Calculated properties

With r²SCAN+rVV10, we obtain for LaScC2 (C2/m) a conventional cell volume (16 atoms) of 274.7 Å³.
With GGA-PBEsol, we obtain for AuCuSn2 (Imm2) a conventional cell volume (16 atoms) of 327.5 Å³.
Calculations on Zn2CdHgS3Se (Amm2) with MACE-MPA-0 (machine-learned potential) yield a conventional cell volume (16 atoms) of 386.0 Å³.
With PET-MAD-S 1.6 (machine-learned potential), we obtain for Y2In (P6_3/mmc) a conventional cell volume of 169.3 Å³, a number of formula units Z of 2 and a volume per atom of 28.21 Å³.
With GGA-PBEsol, we obtain for Ti3Ta5 (P4/mmm) a conventional cell volume of 137.2 Å³ and a number of formula units Z of 1.
Calculations on Mg3Sc (P6_3/mmc) with SCAN+rVV10 yield a conventional cell volume (Z = 2) of 179.9 Å³.
Calculations on Sn3CGe2 (F222) with GGA-PBEsol yield a conventional cell volume of 572.0 Å³ and a number of formula units Z of 4.
With r²SCAN+rVV10, we obtain for CaBi2S4 (R-3m) a conventional cell volume (hexagonal axes) of 532.5 Å³ and a number of formula units Z of 3.
With GGA-PBEsol, we obtain for Pb5STe4 (C2/m) a conventional cell volume (20 atoms) of 634.1 Å³ and a volume per atom of 31.71 Å³.
Calculations on Cd2Ni5Zn5 (P-3m1) with RPBE yield a conventional cell volume (12 atoms) of 176.6 Å³.
Calculations on Ti8Pt (I4/mmm) with GGA-PBEsol yield a conventional cell volume (Z = 2) of 289.1 Å³.
Calculations on AuBiSbF12 (P1) with rev-vdW-DF2 yield a conventional cell volume (Z = 1) of 226.9 Å³.